Computed values

[DFT-r2SCAN] AlPt₂Y₂ in Immm: principal component of the electric field gradient at the yttrium site = -4.87 ×10²¹ V/m², EFG asymmetry parameter η at the Y site = 0.67, principal component of the electric field gradient at the aluminum site = 2.50 ×10²¹ V/m², EFG asymmetry parameter η at the Al site = 0.78, Al NQCC (absolute value) = 8.87 MHz, highest nuclear quadrupole resonance frequency of aluminum = 2.43 MHz
[DFT-HSE06] Rh₇ScCa₂P₃ in I4̄m2: DOS within ~0.4 eV of EF = 0.430 states/eV per atom